First-principles data

According to r2SCAN meta-GGA, Be_{Ga}-C_{O} in β-gallium(III) oxide (space group C2/m) (remark: Be_Ga–C_O(+5) has rearranged away from the named sites; Be_Ga–C_O(+5) may not be converged) has a transition level above valence band (+5/+3) of 1.21 eV. At the HSE06 hybrid DFT level, Co on Hf's site in K2HfH6 (space group P-62m) (remark: further charges may be stable) shows a transition level above valence band (0/-1) of 3.10 eV, a transition level below conduction band (0/-1) of 1.79 eV, a transition level above valence band (-1/-2) of 4.63 eV and a transition level below conduction band (-1/-2) of 0.26 eV. According to HSE06 hybrid DFT, the Mg_{Ga} defect in calcium gallate (space group Pna2₁) (site 4a at 0.15 0.24 0.35) has a transition level above valence band (+2/0) of 0.87 eV, a transition level below conduction band (+2/0) of 4.00 eV, a transition level above valence band (0/-1) of 1.26 eV and a transition level below conduction band (0/-1) of 3.60 eV. According to r2SCAN+rVV10 with HSE06 band edges, the Znᵢ defect in 2H-tungsten disulfide (remark: further charges may be stable) has a transition level above valence band (+2/+1) of 0.50 eV, a transition level below conduction band (+2/+1) of 1.08 eV, a transition level above valence band (+1/0) of 0.86 eV and a transition level below conduction band (+1/0) of 0.71 eV. At the r2SCAN with HSE06 band edges level, the Ru_{Mg} defect in RuMg₂LiH₇ (space group P6₃/mmc) (remark: further charges may be stable) shows a transition level above valence band (+4/+3) of 0.68 eV, a transition level below conduction band (+4/+3) of 3.87 eV, a transition level above valence band (+3/+2) of 1.31 eV, a transition level below conduction band (+3/+2) of 3.24 eV, a transition level above valence band (+2/+1) of 1.82 eV and a transition level below conduction band (+2/+1) of 2.73 eV. At the HSE06 hybrid DFT level, the N_{O} defect in GaBiCa₂O₆ (space group P2₁/c) (site 4e at 0.36 0.21 0.05) shows a transition level above valence band (+3/+2) of 1.64 eV, a transition level below conduction band (+3/+2) of 1.10 eV, a transition level above valence band (0/-1) of 2.28 eV and a transition level below conduction band (0/-1) of 0.47 eV. According to r2SCAN+rVV10 with HSE06 band edges, the V_{P} defect in Nb₂PS₁₀ (space group P2₁2₁2) (remark: further charges may be stable) has a transition level above valence band (0/-1) of 1.12 eV and a transition level below conduction band (0/-1) of 1.24 eV. According to r2SCAN with HSE06 band edges, the Cl_{O} defect in cerium(IV) silicate (space group I4₁/amd) (remark: further charges may be stable) has a transition level above valence band (+1/0) of 2.51 eV and a transition level below conduction band (+1/0) of 0.67 eV.